Simulation summary

[r²SCAN+rVV10] melt-quenched amorphous zirconium bismuth titanium oxide (Zr0.51Bi0.3Ti0.19O1.85) (remark: a learned potential made the glass; this method failed its lab check; its conductivities tend to be low): kAF (T = 300 K) = 0.798 W/m·K, 300 K thermal diffusivity = 0.339 mm²/s
[r²SCAN+rVV10] melt-quenched amorphous Te-Se-P (43 at.% Se and 5 at.% P, balance Te) (remark: a learned potential made the glass; this method failed its lab check; its conductivities tend to be low): kAF (T = 300 K) = 0.137 W/m·K, 300 K thermal diffusivity = 0.115 mm²/s
[r²SCAN+rVV10] melt-quenched amorphous C:H (27 at.% H, 2.692 g/cc) (remark: a learned potential made the glass; the glass is under strong stress; this method failed its lab check; its conductivities tend to be low): kAF (T = 300 K) = 1.88 W/m·K, 300 K thermal diffusivity = 0.969 mm²/s
[r²SCAN+rVV10] melt-quenched amorphous Te-Sb (47 at.% Sb, balance Te) (remark: a learned potential made the glass; this method failed its lab check; its conductivities tend to be low): kAF (T = 300 K) = 0.158 W/m·K, 300 K thermal diffusivity = 0.137 mm²/s
[r²SCAN+rVV10] amorphous Ge35Si26Se39 (remark: a learned potential made the glass; this method failed its lab check; its conductivities tend to be low): kAF (T = 300 K) = 0.223 W/m·K, 300 K thermal diffusivity = 0.152 mm²/s
[r²SCAN+rVV10] melt-quenched amorphous HfScSiON (29.8 at.% Hf, 7.9 at.% Sc, 2 at.% Si, 30.2 at.% O and 30.2 at.% N) (remark: a learned potential made the glass; this method failed its lab check; its conductivities tend to be low): kAF (T = 300 K) = 0.781 W/m·K, 300 K thermal diffusivity = 0.321 mm²/s
[r²SCAN+rVV10] melt-quenched amorphous Te-S-Si (40 at.% S and 8 at.% Si, balance Te) (remark: a learned potential made the glass; this method failed its lab check; its conductivities tend to be low): kAF (T = 300 K) = 0.137 W/m·K, 300 K thermal diffusivity = 0.113 mm²/s
[r²SCAN+rVV10] melt-quenched amorphous Se-S-Ge-In (29 at.% S, 18 at.% Ge and 16 at.% In, balance Se) (remark: a learned potential made the glass; this method failed its lab check; its conductivities tend to be low): kAF (T = 300 K) = 0.171 W/m·K, 300 K thermal diffusivity = 0.124 mm²/s
[r²SCAN+rVV10] melt-quenched amorphous B-C-N (28 at.% C and 17 at.% N, balance B, 2.530 g/cc) (remark: a learned potential made the glass; this method failed its lab check; its conductivities tend to be low): kAF (T = 300 K) = 1.87 W/m·K, 300 K thermal diffusivity = 0.809 mm²/s
[r²SCAN+rVV10] melt-quenched amorphous Zr-Sc-O (cation ratio Zr:Sc = 82:18) (remark: a learned potential made the glass; this method failed its lab check; its conductivities tend to be low): kAF (T = 300 K) = 1.10 W/m·K, 300 K thermal diffusivity = 0.429 mm²/s
[r²SCAN+rVV10] melt-quenched amorphous tantalum silicon niobium oxide (Ta0.52Si0.33Nb0.15O2.335) (remark: a learned potential made the glass; this method failed its lab check; its conductivities tend to be low): kAF (T = 300 K) = 0.630 W/m·K, 300 K thermal diffusivity = 0.321 mm²/s
[r²SCAN+rVV10] melt-quenched amorphous Zr-Si-O (cation ratio Zr:Si = 59:41) (remark: a learned potential made the glass; this method failed its lab check; its conductivities tend to be low): kAF (T = 300 K) = 0.812 W/m·K, 300 K thermal diffusivity = 0.376 mm²/s